Computed values

According to DFT (PBE), TmNi3Be2 in P6/mmm (remark: 4f moments left out) has a net moment of 0.00 μB per formula unit.

At the r2SCAN meta-GGA level, thallium lithium manganese hydride (Tl2LiMnH6) in P-3m1, #164 (remark: another spin order may be lower) shows a total magnetic moment of 2.0 μB/formula unit.

According to r2SCAN meta-GGA, Nb3Ru2CuSn3 intermetallic in Cc, #9 has a total magnetic moment of 0.00 μB per formula unit.

According to r²SCAN+rVV10, thorium tin silicide (Th2SnSi3) in Imm2, #44 has a magnetic moment of 0.00 μB per formula unit.